Calculated properties

At the r2SCAN meta-GGA level, Zn4Sn3O10 (P-1) shows a bulk modulus of 124 GPa.
According to r2SCAN meta-GGA, ScPd₆Sn₂ (C2/m, no. 12) has a bulk modulus of 148 GPa.
According to SevenNet-0 (machine-learned potential), MgPb₃Ga₄O₁₀ (P1, no. 1) has a bulk modulus of 53 GPa.
According to r2SCAN meta-GGA, BaAuSi (P213) has a bulk modulus of 63 GPa.
At the r2SCAN meta-GGA level, Sr₂SeTe (R-3m, no. 166) shows a bulk modulus of 39 GPa.
At the r2SCAN meta-GGA level, ScCuZnAl (F-43m, no. 216) shows a bulk modulus of 107 GPa.
According to r²SCAN+rVV10, C₁₇H₁₆N₂S (P-1, no. 2) has a bulk modulus of 13 GPa.
According to r2SCAN meta-GGA, Cs(NH₃)NH₂ (Pnma, no. 62) has a bulk modulus of 14 GPa.